According to PBE0, a sulfur atom occupying an oxygen lattice site paired with a carbon atom occupying an oxygen lattice site in β-Ga₂O₃ (C2/m, No. 12) (remark: C_O–S_O(+4) may not be converged; the host may rearrange around C_O–S_O(+4)) has a pair binding energy for C_O•••• + S_O× -> (C_O–S_O)•••• (energy cost of separating the pair) of -0.76 eV.
According to r²SCAN+rVV10 shifted to the HSE06 gap, thallium protactinium neptunium selenide (Tl₂PaNp₂Se₆) (C2/m, No. 12) has a refractive index at 589 nm normal to the ab plane of 2.57, a na(589 nm) of 3.32 and a RI at 589 nm (along b) of 3.36.
According to r²SCAN+rVV10, Ca₃MgI₂Br₆ (C2/m, No. 12) has an I 5p PDOS per atom integrated over occupied states of 5.7, a barycentre of the filled part of the I 5p band referenced to the valence band edge Ev of -0.96 eV, a Br 4p PDOS per atom integrated over occupied states of 5.7 and a barycentre of the filled part of the Br 4p band referenced to the valence band edge Ev of -1.69 eV.
According to r²SCAN+rVV10, Ni(001) on trigonal boria-structured B₂O₃(01−11) has an equilibrium interfacial distance d0 of 1.89 Å.
According to DFT-r2SCAN, Ca3IrN3 (Cmcm) (at 600 K) has a median mean free path of heat-carrying phonons of 17 nm, a thermal-conductivity-weighted median phonon group velocity of 2.8 km s⁻¹ and a median lifetime of heat-carrying phonons of 5.1 ps.
According to DFT-r2SCAN, intermetallic Rb₂MgSn (Cmcm, No. 63) has a computed electronic band gap of 0.42 eV.
At the DFT-r2SCAN level, intermetallic Sc₄MnPt₅ (P4/mmm, No. 123) shows a width of the hyperbolic region of 0.00 eV and an avg. Im ε_inter for λ from 800 to 2500 nm of 22.
According to DFT-r2SCAN, intermetallic TiMnGa₂ (P4/mmm, No. 123) has an unscreened free-electron (Drude) plasma energy of 5.04 eV, a lowest principal unscreened plasma frequency of 4.75 eV, a lowest plasmon energy of 15.83 eV, a solar absorptance of an opaque sample of 45 %, a T_lum (film thickness 10 nm) of 29 % and a width of the hyperbolic region of 0.00 eV.
According to PET-OMat-S (machine-learned potential), Na2Mg2AsSb (P4mm) has a lowest zone-centre optic mode frequency (negative when imaginary) of 69.27 cm-1.
At the r²SCAN with spin–orbit coupling level, BiCr₂SbO₈ (Cmmm, No. 65) shows an orbital moment per Cr atom (M ∥ c) of -0.034 Bohr magnetons.
At the DFT-r2SCAN level, intermetallic La₃Zn₄Al₂ (C2/m, No. 12) shows a relative change in magnetic moment per unit volumetric strain, (dM/M)/(dV/V) of 0.68 and a bulk modulus (K) of 58.1 GPa.
According to DFT-r2SCAN, Ca₂Mn₂P₂N (C2/m, No. 12) has an elastic stiffness C11 of 139 GPa, an elastic stiffness C12 of 31.6 GPa, an elastic stiffness C13 of 31.7 GPa, an elastic stiffness C22 of 142 GPa, an elastic stiffness C23 of 52.1 GPa and an elastic stiffness C33 of 123 GPa.
According to DFT-r2SCAN, YAg3 (I4/mmm) has a width of the hyperbolic region of 0.00 eV and an avg. Im ε_inter for λ from 800 to 2500 nm of 31.
According to DFT-r2SCAN, dysprosium nickel boride (DyNi₁₂B₆) (R-3m, No. 166) has a reflectivity for light of wavelength 450 nm of 47 %, a reflectivity for light of wavelength 550 nm of 54 %, a reflectivity for light of wavelength 633 nm of 58 % and a reflectivity for light of wavelength 650 nm of 59 %.
At the DFT-r2SCAN level, intermetallic Ca₃In₂Ga₂ (C2/m, No. 12) shows a volume per atom of 27.1 A^3/atom.
At the DFT-r2SCAN level, ZnGa₂SeS₃ (P1, No. 1) shows a closest Ga–S contact distance of 2.28 Å, a closest Zn–S contact distance of 2.34 Å and a closest Ga–Se contact distance of 2.40 Å.